DFT results

## AuCaSi (space group P4/nmm, tetragonal), at the lattice parameters of CaRhSi
LDA results
calculated VBM–CBM gap: 0.0 eV